{"compound": "SrxCa1−xSnO3 (x = 0.5)/AgTaO3 heterojunction, coherently strained to (001)-oriented SrTiO3", "method": "a dielectric-dependent hybrid with spin–orbit coupling", "valence band offset ΔE_v (positive if lower in AgTaO3) [eV]": -1.29, "computed band gap E_g of Sr0.5Ca0.5SnO3 [eV]": 5.00, "computed band gap E_g of AgTaO3 [eV]": 3.28}
{"compound": "Ge/GaAs on GaAs(110)", "experiment": "the interface of Ge with GaAs: valence band offset 0.49 eV (Ge's edge is the higher, 300 K)", "method": "HSE06 with spin–orbit coupling", "valence band offset ΔE_v (positive if lower in GaAs) [eV]": 0.583, "computed band gap E_g of Ge [eV]": 0.711, "computed band gap E_g of GaAs [eV]": 1.304}